First-principles data

Compound  Symmetry  System  Method  Remark  Result  measured
titanium aluminide (TiAl)  Fd3̄m, No. 227  -  DFT-LDA  doubtful  minimum optical phonon frequency ω_min at the Γ point (imaginary modes negative) 169.0 cm⁻¹  -
Sr₂CuTaO₆  Fm3̄m, No. 225  -  r²SCAN+U  -  net magnetic moment μ 0.0 μB per atom  -
BAsO₃  P2₁/c, No. 14  -  r²SCAN+rVV10  -  enthalpy of formation -1.9 eV/atom  -
Ca2ZnCrN4  Pmn21  -  r²SCAN  -  conduction-band effective mass 1.20 mₑ  -
ordered In₁.₅Ga₀.₅O₃  Ia3̄, No. 206  Mg(In) center  HSE  -  (+/−) thermodynamic transition level above the valence band edge 1.08 eV; (+/−) thermodynamic transition level below the conduction band edge 1.67 eV  -
palladium (Pd)  -  -  r²SCAN  doubtful: the differences between the cells may be largely numerical noise or rounding  bulk modulus 186 GPa  bulk modulus = 189 GPa (fcc, 293 K, adiabatic)
BaV12S16  Cm  -  r²SCAN  -  E above hull 7 meV atom⁻¹; cohesive energy E_c 5.01 eV/atom; mass density 4.00 g/cc  -
Sr2Rh4Sn3Bi  P-4m2  -  r²SCAN  -  width of the photon-energy range with hyperbolic dispersion 0.00 eV; mean imaginary part of the interband dielectric function from 800 to 2500 nm 41  -
HoRh2Ge2  I4/mmm  (101) surface, ending in half a plane of Ho over Rh  r²SCAN  -  vacuum work function 3.7 eV  -
Ag₅Al  P4/mmm, No. 123  +0.75% strain applied along the [100] axis  HSE  -  minimum optical phonon frequency ω_min at the Γ point (imaginary modes negative) 56.96 cm⁻¹  -
m-hafnium oxide  -  La(Hf)-Ta(Hf) complex  PBE0  the host may rearrange around La_Hf–Ta_Hf(+2); the host may rearrange around La_Hf(+1)  E_b for (La(Hf)–Ta(Hf))²⁺ from La(Hf)⁺ + Ta(Hf)⁺ (energy released on pairing) 0.07 eV  -
RuAuF₆  R3̄, No. 148  -  MACE-MPA-0 (machine-learned potential)  -  minimum optical phonon frequency ω_min at the Γ point (imaginary modes negative) 64.00 cm⁻¹  -
Hf2Zr2NbS10  P3m1  -0.5% biaxial strain in the (0001) plane  MGGAC  -  electronic DOS in a window of about ±0.4 eV centered on the Fermi energy 0.181 states/eV per atom  -
ZrRu₃B  Pm3̄m, No. 221  -  r²SCAN  -  enthalpy of formation -0.5 eV/atom  -
YNi3Zn9  C2/m  -  r²SCAN  -  stiffness matrix element C44 87.2 GPa; stiffness matrix element C55 42.9 GPa; stiffness matrix element C66 52.3 GPa; stiffness matrix element C15 -2.2 GPa; stiffness matrix element C25 -3.1 GPa; stiffness matrix element C35 2.1 GPa  -
SrNiGe  Pnma, No. 62  V(Ni)⁰ center, nickel chemical potential at its upper limit  r²SCAN  -  formation enthalpy 1.1 eV  -
Ba₂BiInS₅  Cmc2₁, No. 36  T = 300 K  r²SCAN+rVV10  -  median speed of heat-carrying phonons along the lowest-κ direction 1.5 km s⁻¹; median relaxation time of heat-carrying phonons along the lowest-κ direction 24 ps  -
LaNi5H7  P63mc  -  r²SCAN  -  electron occupation of the 5d subshell per lanthanum atom 2.2; centroid of the occupied La 5d PDOS (E_F = 0) -3.81 eV; electron occupation of the 4f subshell per lanthanum atom 0.2; centroid of the occupied La 4f PDOS (E_F = 0) -2.35 eV; electron occupation of the 3d subshell per nickel atom 8.9; centroid of the occupied Ni 3d PDOS (E_F = 0) -1.98 eV  -
Rb₂AcF₆  Immm, No. 71  -  HSE  -  largest sphere-integrated F moment magnitude 0.23 μ_B  -
CsYVCl₆  P312, No. 149  -  r²SCAN+U+rVV10  -  ΔE to next VB (same spin) 0.00 eV; energy distance to the opposite-spin VBM 2.44 eV  -
Rb₃ScCr₂Se₆  C2/m, No. 12  -  r²SCAN+rVV10  -  E above hull 19 meV atom⁻¹; cohesive energy E_c 3.87 eV/atom; mass density 4.81 g/cc  -
chalcopyrite BeGeAs₂  -  Ge(As) center  r²SCAN with HSE06 band edges  -  (0/−) thermodynamic transition level above the valence band edge 0.24 eV; (0/−) thermodynamic transition level below the conduction band edge 1.06 eV  -
CaIrInSn  Cmc2₁, No. 36  under 2 GPa  GGA-PBEsol  -  mean atomic volume 21 Å³ per atom  -
Co3Ni  Pm-3m  -  r²SCAN  -  electric field gradient (EFG) V_zz at cobalt nuclei 0.68 ×10²¹ V/m²; quadrupole asymmetry parameter for cobalt 0.00; Co quadrupolar coupling magnitude 6.86 MHz; frequency of the uppermost Co NQR line 1.47 MHz; electric field gradient (EFG) V_zz at nickel nuclei 0.00 ×10²¹ V/m²  -